* P4₂/nmc ZrO₂(100) on Fmmm Cs₂P₃(100): r2SCAN+rVV10 W_sep 0.67 J m⁻², shortest film–substrate distance 2.75 Å, interface dipole potential 0.79 eV
* Pa3̄ PtP₂(110) on P4̄m2 HgCdTe₂(100) [zincblende (110)]: r2SCAN+rVV10 W_sep 0.88 J m⁻², shortest film–substrate distance 2.47 Å, interface dipole potential 0.67 eV
* P6₃/mmc InGaO₃(0001) on Pnma Na₂S₅(110): r2SCAN+rVV10 W_sep 0.47 J m⁻², shortest film–substrate distance 2.27 Å, interface dipole potential 0.83 eV
* thortveitite-structured Sc₂Si₂O₇(110)/Cr(110) interface: r2SCAN+rVV10 (remark: this method failed a lab check: a work of adhesion's change between two substrates) W_sep 1.49 J m⁻², interfacial work of adhesion (bounded above by 2γ of the metal) 1.49 J m⁻², contact angle θ 122 degrees
* C2/c SrGeO₃(101̄) on R3̄m Sb₂Te₃(0001): r2SCAN+rVV10 W_sep 0.289 J m⁻², shortest film–substrate distance 3.01 Å, interface dipole potential 0.0579 eV
* WSi-terminated W5Si3-structured W₅Si₃(110)/W(110) interface: r2SCAN+rVV10 W_sep 5.18 J m⁻², interfacial work of adhesion (bounded above by 2γ of the metal) 5.18 J m⁻², contact angle θ 71 degrees, metal–substrate distance 2.03 Å
* Cr(110) on TaN-ended TaN(11−21) (ε-TaN structure): r2SCAN+rVV10 W_sep 3.49 J m⁻², interfacial work of adhesion (bounded above by 2γ of the metal) 3.49 J m⁻², contact angle θ 83.5 degrees, metal–substrate distance 2.07 Å
* C2/c Nb₂O₅(111) on R3̄m BaNiF₆(101̄0): r2SCAN+rVV10 W_sep 0.64 J m⁻², shortest film–substrate distance 2.25 Å, interface dipole potential 0.23 eV
* bilayer AsTeO₄(OH): r2SCAN+rVV10 work of separation W_sep 0.384 J m⁻², interlayer shear stiffness 38.8 GPa/nm, z_min(upper-layer nuclei) − z_max(lower-layer nuclei) 0.791 Å
* Pnma BaCl₂(100) on I4₁/a BaAu₂O₄(112): r2SCAN+rVV10 W_sep 0.683 J m⁻², shortest film–substrate distance 2.31 Å, interface dipole potential 0.974 eV
* P6/mmm AlB₂(101̄1) on R3̄m KLaO₂(101̄4): r2SCAN+rVV10 (remark: this method failed a lab check: work of separation) W_sep 1.01 J m⁻²
* C2/c LaNbO₄(110) on Cmcm CaSO₄(001): r2SCAN+rVV10 W_sep 0.75 J m⁻², shortest film–substrate distance 2.37 Å, interface dipole potential -1.51 eV